Computed values

[optB88-vdW] HfZrTaSe6 [#146]: volume = 24.9 Å³ per atom
[r²SCAN with HSE06 band edges] CdZnS2 [#115], Ni_Zn center: transition level above valence band (+1/0) = 0.42 eV, transition level below conduction band (+1/0) = 2.12 eV, transition level above valence band (0/-1) = 2.24 eV, transition level below conduction band (0/-1) = 0.30 eV